tetragonal TlS in I4/mcm, holes by r²SCAN + SOC (remark: The undoped crystal's own electrons and holes change the coefficient by 10 μV/K or more up to 10¹⁸ per cm³ at 600 K and up to 10¹⁹ at 900 K, and the second set's often at heavier doping and lower temperature too. Those values, of which some even have their sign reversed, hang on the gap, and on giving electrons and holes the same relaxation time. r2SCAN usually makes a gap too narrow. HSE06 gives these bands a gap of 1.04 eV) -> Seebeck coefficient at 600 K (doping 1e+18 per cm³) 471 μV/K, Seebeck coefficient at 600 K (doping 1e+19 per cm³) 313 μV/K, Seebeck coefficient at 600 K (doping 1e+20 per cm³) 135 μV/K
double perovskite Sr<sub>2</sub>InTaO<sub>6</sub>, hole transport by HSE06 + SOC -> Seebeck coefficient at 600 K (doping 1e+18 per cm³) 825 μV/K, Seebeck coefficient at 600 K (doping 1e+19 per cm³) 627 μV/K, Seebeck coefficient at 600 K (doping 1e+20 per cm³) 429 μV/K, Seebeck coefficient at 600 K (doping 1e+21 per cm³) 233 μV/K
rhombohedral CaZrN<sub>2</sub> in R-3m, no. 166, free carriers (electrons) by HSE06 + SOC -> Seebeck coefficient at 600 K (doping 1e+18 per cm³) -563 μV/K, Seebeck coefficient at 600 K (doping 1e+19 per cm³) -366 μV/K, Seebeck coefficient at 600 K (doping 1e+20 per cm³) -180 μV/K, Seebeck coefficient at 600 K (doping 1e+21 per cm³) -54 μV/K
hexagonal LaF<sub>3</sub> in P6<sub>3</sub>/mmc, no. 194, free carriers (electrons) by r²SCAN + SOC (remark: The electrons are so heavy that they may hop rather than move in bands, which the calculation assumes) -> Seebeck coefficient at 600 K (doping 1e+18 per cm³) -938 μV/K, Seebeck coefficient at 600 K (doping 1e+19 per cm³) -740 μV/K, Seebeck coefficient at 600 K (doping 1e+20 per cm³) -541 μV/K, Seebeck coefficient at 600 K (doping 1e+21 per cm³) -343 μV/K
triclinic C<sub>11</sub>H<sub>16</sub>N<sub>2</sub>O<sub>6</sub>Zn in P1, no. 1, hole transport by r²SCAN + SOC (remark: The holes are so heavy that they may hop rather than move in bands, which the calculation assumes) -> Seebeck coefficient at 600 K (doping 1e+18 per cm³) 750 μV/K, Seebeck coefficient at 600 K (doping 1e+19 per cm³) 552 μV/K, Seebeck coefficient at 600 K (doping 1e+20 per cm³) 353 μV/K, Seebeck coefficient at 600 K (doping 1e+21 per cm³) 149 μV/K
TlHgAsS3 in Cmce, electrons by HSE06 + SOC -> Seebeck coefficient at 600 K (doping 1e+18 per cm³) -526 μV/K, Seebeck coefficient at 600 K (doping 1e+19 per cm³) -331 μV/K, Seebeck coefficient at 600 K (doping 1e+20 per cm³) -163 μV/K
FeTiTe in F-43m, electrons by r²SCAN + SOC (remark: The undoped crystal's own electrons and holes change the coefficient by 10 μV/K or more up to 10¹⁸ per cm³ at 900 K, and the second set's often at heavier doping and lower temperature too. Those values hang on the gap, and on giving electrons and holes the same relaxation time. r2SCAN usually makes a gap too narrow) -> Seebeck coefficient at 600 K (doping 1e+18 per cm³) -666 μV/K, Seebeck coefficient at 600 K (doping 1e+19 per cm³) -469 μV/K, Seebeck coefficient at 600 K (doping 1e+20 per cm³) -279 μV/K, Seebeck coefficient at 600 K (doping 1e+21 per cm³) -145 μV/K
trigonal ZrP<sub>2</sub>O<sub>6</sub>F<sub>2</sub> in P-3m1, no. 164, free carriers (electrons) by r²SCAN + SOC -> Seebeck coefficient at 600 K (doping 1e+18 per cm³) -657 μV/K, Seebeck coefficient at 600 K (doping 1e+19 per cm³) -459 μV/K, Seebeck coefficient at 600 K (doping 1e+20 per cm³) -263 μV/K, Seebeck coefficient at 600 K (doping 1e+21 per cm³) -89 μV/K
LiBeN in P21/c, electrons by HSE06 + SOC -> Seebeck coefficient at 600 K (doping 1e+18 per cm³) -516 μV/K, Seebeck coefficient at 600 K (doping 1e+19 per cm³) -320 μV/K, Seebeck coefficient at 600 K (doping 1e+20 per cm³) -141 μV/K
hexagonal Ca<sub>7</sub>H<sub>12</sub>Cl<sub>2</sub> in P-6, no. 174, hole transport by r²SCAN + SOC (remark: The holes are so heavy that they may hop rather than move in bands, which the calculation assumes) -> Seebeck coefficient at 600 K (doping 1e+18 per cm³) 808 μV/K, Seebeck coefficient at 600 K (doping 1e+19 per cm³) 609 μV/K, Seebeck coefficient at 600 K (doping 1e+20 per cm³) 411 μV/K, Seebeck coefficient at 600 K (doping 1e+21 per cm³) 210 μV/K
hexagonal NaBeAs in P6<sub>3</sub>/mmc, no. 194, hole transport by r²SCAN + SOC -> Seebeck coefficient at 600 K (doping 1e+18 per cm³) 578 μV/K, Seebeck coefficient at 600 K (doping 1e+19 per cm³) 382 μV/K, Seebeck coefficient at 600 K (doping 1e+20 per cm³) 204 μV/K, Seebeck coefficient at 600 K (doping 1e+21 per cm³) 86 μV/K
cubic LiGaSi in F-43m, no. 216, hole transport by HSE06 + SOC -> Seebeck coefficient at 600 K (doping 1e+18 per cm³) 495 μV/K, Seebeck coefficient at 600 K (doping 1e+19 per cm³) 365 μV/K, Seebeck coefficient at 600 K (doping 1e+20 per cm³) 179 μV/K, Seebeck coefficient at 600 K (doping 1e+21 per cm³) 49 μV/K